Calculated properties

Cd₂OTe (I4̄2d, tetragonal) by PET-OMat-S (machine-learned potential) => lowest optical phonon at the zone centre (negative if imaginary) 41.33 cm⁻¹
C₆H₄N₂Se (P2₁/c, monoclinic), external pressure of 6 GPa by HSE06+D3(BJ) => lowest optical phonon at the zone centre (negative if imaginary) 44.12 cm⁻¹